First-principles data

We ran r2SCAN with spin–orbit coupling on Ce2Fe17N3 [R-3m, rhombohedral] and found that its Ce orbital moment for magnetization along the c axis is -0.200 Bohr magnetons, its N orbital moment for magnetization along the c axis is 0.001 Bohr magnetons, its orbital moment per Ce atom (M ∥ a) is -0.231 Bohr magnetons and its orbital moment per N atom (M ∥ a) is 0.002 Bohr magnetons.
When Hf6Co7Al16 [Fm-3m] is calculated with r2SCAN with spin–orbit coupling, the orbital moment per Hf atom (M ∥ a) is -0.023 Bohr magnetons.
When MnCo2As [Fm-3m] is calculated with r2SCAN with spin–orbit coupling, the orbital moment per Mn atom (M ∥ a) is 0.011 Bohr magnetons and the orbital moment per Co atom (M ∥ a) is 0.030 Bohr magnetons.
We ran r2SCAN with spin–orbit coupling on NbV2S6 [C2/m, monoclinic] and found that its μ_orb of Nb (spins ∥ [0.19 0 1]) is -0.004 Bohr magnetons, its μ_orb of V (spins ∥ [0.19 0 1]) is -0.021 Bohr magnetons, its m_orb(Nb) for M ∥ b is -0.004 Bohr magnetons and its m_orb(V) for M ∥ b is -0.018 Bohr magnetons.
We ran r2SCAN with spin–orbit coupling on Ba2BiRuO6 [Fm-3m, cubic] and found that its O orbital moment for magnetization along the c axis is 0.003 Bohr magnetons and its orbital moment per O atom (M ∥ a) is 0.003 Bohr magnetons.
When Ti2CrPtN [P4/mmm, tetragonal] is calculated with r2SCAN with spin–orbit coupling, the m_orb(Cr) for M ∥ b is -0.017 Bohr magnetons.
When CaZnVF6 [P-31c, trigonal] is calculated with r2SCAN with spin–orbit coupling, the V orbital moment for magnetization along the c axis is -0.027 Bohr magnetons and the orbital magnetic moment of vanadium with spins along [1 −1 0] is -0.025 Bohr magnetons.